Simulation summary

Within r2SCAN+U, Li₂VO(P₂O₇) (space group P2₁/c, no. 14) is found to have an energy above the convex hull of 33 meV per atom and a crystal density of 2.97 g cm⁻³.

Within DFT-r2SCAN, Pd5InBi2 (space group I4/mmm) is found to have an unscreened free-electron (Drude) plasma energy of 4.91 eV, a minimum unscreened plasma energy over polarizations of 4.82 eV, an energy of the lowest-lying plasmon of 11.00 eV, a LSPR quality factor −ε′/ε″ (λ = 633 nm) of 0.31, a solar absorptance αs (opaque) of 35 % and a luminous transmittance T_lum for a 10 nm thin film of 21 %.

Positive charge carriers (holes) in huanzalaite (MgWO₄) was studied in r2SCAN with spin–orbit coupling, where its thermoelectric power at room temperature and a carrier density of 1e+18 cm⁻³ equals 754 uV/K, its thermoelectric power at room temperature and a carrier density of 1e+19 cm⁻³ equals 556 uV/K, its thermoelectric power at room temperature and a carrier density of 1e+20 cm⁻³ equals 359 uV/K and its thermoelectric power at room temperature and a carrier density of 1e+21 cm⁻³ equals 178 uV/K.

Within DFT-r2SCAN, Ti₆Ga₂N (titanium gallium nitride) (space group P4/mmm, no. 123) is found to have a crystal density of 5.48 g cm⁻³, an energy above the convex hull of competing phases of 54 meV per atom, a cohesive energy of the solid of 5.04 eV/atom and a density of states at the Fermi energy of 0.80 per eV per atom.

Within r2SCAN-L, hcp Rh (space group P6₃/mmc, no. 194) is found to have a DOS within ~0.2 eV of EF of 1.746 states/eV per atom and a mean Fermi speed of 3.669 10⁵ m/s.

Ti6Sn2P (space group P-62m) was studied in DFT-r2SCAN, where its reflectivity (450 nm) equals 50 %, its reflectivity (550 nm) equals 46 %, its reflectivity (633 nm) equals 55 % and its reflectivity (650 nm) equals 58 %.

Mn3FeP4 (space group Pm) was studied in DFT-r2SCAN, where its V/N equals 12.1 Å³/atom.

Within SevenNet-l3i5 (machine-learned potential), intermetallic Fe₂Al (space group I4/mcm, no. 140) is found to have a heat of formation of 0.06 eV/atom.

Na₂CaSbH (space group P4/mmm, no. 123) was studied in PET-MAD-S 1.6 (machine-learned potential), where its incompressibility equals 31 GPa.

Within r2SCAN+rVV10, a sheet of CaGe2P2 (space group R-3m) (1 layer) is found to have a mean distance to the closest neighbouring atom of 2.555 Å, a vertical height h between the lowest and highest atoms of 6.309 Å and a unit cell dimension a of 3.714 Å.

Tl(0001) [P6₃/mmc] on top of LaSb₅O₁₂(101̄1) [R3̄m] was studied in r2SCAN+rVV10, where its shortest nearest-neighbour distance across the interface equals 2.37 Å and its interfacial dipole energy equals -1.05 eV.

Within r2SCAN+rVV10, C12H8AgF6N6P (space group P-1) is found to have a density of states effective mass for electrons of 5.2 m_e, an electron effective density of states (Nc) at room temperature of 3e+20 per cm³, an energy separation to the next conduction band of 0.54 eV, an effective hole mass of 1.6 m_e, a density of states effective mass of holes of 7.0 m_e and an effective DOS Nv (T = 300 K) of 4.7e+20 per cm³.